Ca6Ga5Al [Cmmm] by r²SCAN -> mean Bader basin volume (Ca) 14.8 Å³, mean Bader basin volume (Ga) 34.0 Å³, mean Bader basin volume (Al) 34.2 Å³
Mn₅Ru₃ [Pmmm, #47] by r²SCAN -> mean Bader basin volume (Mn) 11.3 Å³, mean Bader basin volume (Ru) 17.5 Å³
C19H16N2OS [P1] by r2SCAN+rVV10 -> mean Bader basin volume (C) 10.1 Å³, mean Bader basin volume (H) 6.1 Å³, mean Bader basin volume (O) 16.3 Å³, mean Bader basin volume (N) 14.8 Å³, mean Bader basin volume (S) 30.5 Å³
Y₂MnPdO₆ [P2₁/c, #14] by r2SCAN+U -> mean Bader basin volume (Y) 12.1 Å³, mean Bader basin volume (Mn) 6.8 Å³, mean Bader basin volume (Pd) 13.1 Å³, mean Bader basin volume (O) 11.9 Å³
Mg₄MnSe₅ [I4̄, #82] by r2SCAN+rVV10 -> mean Bader basin volume (Mg) 6.8 Å³, mean Bader basin volume (Mn) 15.5 Å³, mean Bader basin volume (Se) 43.1 Å³
Cu₂Au₆Ge [C2/m, #12] by r²SCAN -> mean Bader basin volume (Cu) 11.6 Å³, mean Bader basin volume (Au) 18.1 Å³, mean Bader basin volume (Ge) 14.4 Å³
ScZn₃ [Cmcm, #63] by r²SCAN -> mean Bader basin volume (Sc) 12.0 Å³, mean Bader basin volume (Zn) 17.6 Å³
TbCoSn [Pnma, #62] by r²SCAN -> mean Bader basin volume (Tb) 18.3 Å³, mean Bader basin volume (Co) 17.7 Å³, mean Bader basin volume (Sn) 27.4 Å³
TlHSO4 [P21/m] by r²SCAN -> mean Bader basin volume (Tl) 30.0 Å³, mean Bader basin volume (H) 1.1 Å³, mean Bader basin volume (S) 3.6 Å³, mean Bader basin volume (O) 16.3 Å³
Y₄ZrIr₅ [P4/mmm, #123] by r²SCAN -> mean Bader basin volume (Y) 13.7 Å³, mean Bader basin volume (Zr) 12.3 Å³, mean Bader basin volume (Ir) 25.7 Å³
Y₄GePTe₂ [P2/m, #10] by r2SCAN+rVV10 -> mean Bader basin volume (Y) 16.2 Å³, mean Bader basin volume (Ge) 34.8 Å³, mean Bader basin volume (P) 32.5 Å³, mean Bader basin volume (Te) 39.9 Å³
CsTlPuTe₃ [P2₁/m, #11] by r2SCAN+rVV10 -> mean Bader basin volume (Cs) 40.1 Å³, mean Bader basin volume (Tl) 30.3 Å³, mean Bader basin volume (Pu) 22.5 Å³, mean Bader basin volume (Te) 48.1 Å³
Y2Ni3RuGe4 [P-4m2] by r²SCAN -> mean Bader basin volume (Y) 14.9 Å³, mean Bader basin volume (Ni) 14.5 Å³, mean Bader basin volume (Ru) 19.1 Å³, mean Bader basin volume (Ge) 17.1 Å³
Cu2PdTe2Se [C2/m] by r²SCAN -> mean Bader basin volume (Cu) 14.4 Å³, mean Bader basin volume (Pd) 17.7 Å³, mean Bader basin volume (Te) 32.2 Å³, mean Bader basin volume (Se) 27.3 Å³
Ca2ScPt2 [C2/c] by r²SCAN -> mean Bader basin volume (Ca) 15.3 Å³, mean Bader basin volume (Sc) 14.5 Å³, mean Bader basin volume (Pt) 37.8 Å³
La₂SnBi₆ [C2/m, #12] by r2SCAN+rVV10 -> mean Bader basin volume (La) 24.2 Å³, mean Bader basin volume (Sn) 29.4 Å³, mean Bader basin volume (Bi) 34.9 Å³
Ti₆CoSe₂ [P6̄2m, #189] by r²SCAN -> mean Bader basin volume (Ti) 12.2 Å³, mean Bader basin volume (Co) 20.4 Å³, mean Bader basin volume (Se) 22.5 Å³
RhPSe [Pmn2₁, #31] by r²SCAN -> mean Bader basin volume (Rh) 15.4 Å³, mean Bader basin volume (P) 15.8 Å³, mean Bader basin volume (Se) 19.7 Å³
PbEr₂Se₄ [Pnma, #62] by r2SCAN+rVV10 -> mean Bader basin volume (Pb) 25.1 Å³, mean Bader basin volume (Er) 15.6 Å³, mean Bader basin volume (Se) 32.8 Å³
CoPdPt [Cmcm] by r²SCAN -> mean Bader basin volume (Co) 9.8 Å³, mean Bader basin volume (Pd) 14.8 Å³, mean Bader basin volume (Pt) 17.1 Å³
CaRuO₃ [P6₃22, #182] by r²SCAN -> mean Bader basin volume (Ca) 12.1 Å³, mean Bader basin volume (Ru) 10.9 Å³, mean Bader basin volume (O) 14.6 Å³
Li₂V₃Si₃O₁₀ [C2/c, #15] by r2SCAN+U -> mean Bader basin volume (Li) 3.4 Å³, mean Bader basin volume (V) 10.7 Å³, mean Bader basin volume (Si) 2.8 Å³, mean Bader basin volume (O) 14.8 Å³
Ti₂CrFeIr₂Al₂ [P4̄m2, #115] by r²SCAN -> mean Bader basin volume (Ti) 9.1 Å³, mean Bader basin volume (Cr) 12.9 Å³, mean Bader basin volume (Fe) 14.1 Å³, mean Bader basin volume (Ir) 26.8 Å³, mean Bader basin volume (Al) 6.1 Å³
ordered Cs₀.₆₂₅K₀.₃₇₅I [R3̄m, #166] by r2SCAN+rVV10 -> mean Bader basin volume (Cs) 41.7 Å³, mean Bader basin volume (K) 24.3 Å³, mean Bader basin volume (I) 64.2 Å³
6R-CaSi₂ [R3̄m, #166] by r²SCAN -> mean Bader basin volume (Ca) 14.5 Å³, mean Bader basin volume (Si) 25.5 Å³
FeCo₆Ge [P6̄m2, #187] by r²SCAN -> mean Bader basin volume (Fe) 10.6 Å³, mean Bader basin volume (Co) 10.9 Å³, mean Bader basin volume (Ge) 13.1 Å³
ZrCo₄Ge₆ [I4̄2m, #121] by r²SCAN -> mean Bader basin volume (Zr) 14.3 Å³, mean Bader basin volume (Co) 12.2 Å³, mean Bader basin volume (Ge) 16.4 Å³
La₆PdCu [I4/mmm, #139] by r²SCAN -> mean Bader basin volume (La) 32.2 Å³, mean Bader basin volume (Pd) 30.6 Å³, mean Bader basin volume (Cu) 26.0 Å³
La₂Ag₂Sn₃ [Cmcm, #63] by r²SCAN -> mean Bader basin volume (La) 24.9 Å³, mean Bader basin volume (Ag) 22.0 Å³, mean Bader basin volume (Sn) 30.4 Å³
ScZrRhAu [P4mm, #99] by r²SCAN -> mean Bader basin volume (Sc) 10.4 Å³, mean Bader basin volume (Zr) 14.5 Å³, mean Bader basin volume (Rh) 23.0 Å³, mean Bader basin volume (Au) 25.3 Å³
YScMg₄Zn₂ [P4̄m2, #115] by r²SCAN -> mean Bader basin volume (Y) 19.7 Å³, mean Bader basin volume (Sc) 15.3 Å³, mean Bader basin volume (Mg) 14.0 Å³, mean Bader basin volume (Zn) 37.0 Å³
BaSbSe₂F [P4/nmm, #129] by r2SCAN+rVV10 -> mean Bader basin volume (Ba) 23.9 Å³, mean Bader basin volume (Sb) 24.6 Å³, mean Bader basin volume (Se) 33.2 Å³, mean Bader basin volume (F) 14.3 Å³